{"formula": "LiAg4Cl5", "sg": "P3m1", "xc": "HSE06 hybrid DFT", "calculated band gap [eV]": 2.50}
{"formula": "CsRb3Ag2Sb2", "sg": "Pm", "xc": "r2SCAN+rVV10", "DOS effective mass m_d* of the conduction band [m_0]": 0.43, "effective density of states in the conduction band at 300 K [cm^-3]": 7e+18, "energy distance from the lowest conduction band to the next [eV]": 0.31, "hole effective mass [m_0]": 3.7, "m_dh* [m_0]": 7.1, "N_v at 300 K [cm^-3]": 4.7e+20}
{"formula": "SrCrTcO6", "sg": "P312", "xc": "r2SCAN meta-GGA", "saturation magnetization [T]": 0.29, "electron spin polarisation at ε_F [%]": 100}
{"formula": "TlMnAs3S6 (11-20) surface", "sg": "P31c", "case": "S-terminated, with As (out of AsS) and S beneath, from the bulk band edges", "xc": "HSE06 hybrid DFT", "surface ionization potential (IP) [eV]": 6.70}